DFT results

| crystal | symmetry | theory | remark | net moment [μB/formula unit] |
|---|---|---|---|---|
| Pt2GaRhTe2 | R3m | r²SCAN+D4 | - | 0.00 |
| WTaIr2Co4 | Amm2 | GGA-PBE | doubtful; another spin order may be lower | 1.45 |
| Li4RuH4F | P-1 | r²SCAN+rVV10 | - | 0.00 |
| L12 FePt3 | Pm-3m | GGA-PBE | - | 0.00 |
| Ca3Ga3Ge2NbO14 | P321 | HSE06 hybrid DFT | - | 0.00 |
| KPt4Bi2 | R-3m | r²SCAN+rVV10 | - | 0.00 |
| W6CoPt | P4/mmm | BLYP | another spin order may be lower | 0.75 |
| FeZr6N4 | Cmcm | r2SCAN meta-GGA | - | 0.00 |